Crystal, Symmetry, Method, Remark, Result
ordered CaAl2Sn0.5Ge0.5, "Cmmm, No. 65", vdW-DF2, -, unit cell volume 373.6 Å³; number of atoms in the cell 16
C4N4O4Ge, P21/c, rVV10, -, unit cell volume 735.8 Å³; number of atoms in the cell 52
NiKO2, "P2/m, No. 10", r2SCAN+rVV10, -, cell volume 96.00 Å³; number of formula units Z 2
Al2Ni9Nb, "P4/mmm, No. 123", r²SCAN, -, conventional cell volume 135.6 Å³; number of atoms in the cell 12
C16H10HgN4O2, "P-1, No. 2", rVV10, -, unit-cell volume 339.9 Å³; number of atoms in the cell 33; volume per atom 10.30 Å³
BSe, "R-3m, No. 166", r2SCAN+D3(BJ), doubtful: the cell may not be fully relaxed, "conventional cell volume (hexagonal axes, 12 atoms) 193.1 Å³; volume per atom 16.09 Å³"
HgAs2, P63/mmc, optB86b-vdW, -, conventional cell volume (Z = 2) 157.6 Å³
LiBa2GaP2H2, P-4m2, r²SCAN, -, conventional cell volume 162.1 Å³; number of atoms in the cell 8
ordered Ba1.5Sr0.5HfSe4, "Pm, No. 6", PBEsol, -, unit cell volume 440.3 Å³; number of atoms in the cell 14; volume per atom 31.45 Å³
MgPtAl5, P4/mmm, PBEsol, -, unit cell volume 121.0 Å³; number of formula units Z 1; volume per atom 17.28 Å³
LaBS3, "C2/m, No. 12", LDA, -, volume of the conventional unit cell 365.3 Å³; number of atoms in the cell 20
MnBaOS, "Cmcm, No. 63", r2SCAN+rVV10, -, conventional cell volume 317.1 Å³; number of atoms in the cell 16
TiRhCoZn, F-43m, PBEsol, -, unit cell volume 203.7 Å³; number of atoms in the cell 16
Hg5As2I4, Cc, r2SCAN+rVV10, -, unit cell volume 1526 Å³; number of formula units Z 4
Fe3V4NaO12, "R-3, No. 148", PBE+U, -, "cell volume (hexagonal axes, 60 atoms) 624.0 Å³"
BaCaZr2O6, I-42m, PBEsol, -, cell volume V 274.3 Å³; number of formula units Z 2
Ra2TeF2, "I4/mmm, No. 139", r2SCAN+rVV10, -, volume of the unit cell 286.2 Å³; number of atoms in the cell 10
BiTeCl, "Pnma, No. 62", r2SCAN+rVV10, -, unit cell volume (Z = 4) 392.0 Å³
AlNbTa, "I4mm, No. 107", r²SCAN, -, cell volume V 104.2 Å³; number of formula units Z 2
Ti3NbCN3, P4mm, vdW-DF2, -, cell volume V (Z = 1) 85.16 Å³
NiTa2O6, P42/mnm, r2SCAN+U, -, unit cell volume (Z = 2) 203.9 Å³; volume per atom 11.33 Å³
InCuC2O6, "R-3, No. 148", MACE-MPA-0 (machine-learned potential), -, unit cell volume (hexagonal axes) 331.6 Å³; number of atoms in the cell 30; volume per atom 11.05 Å³
RuGe2, C2/m, r2SCAN+SOC, -, cell volume (12 atoms) 186.8 Å³
Pt8Rh, "I4/mmm, No. 139", r2SCAN+SOC, -, cell volume V (18 atoms) 272.2 Å³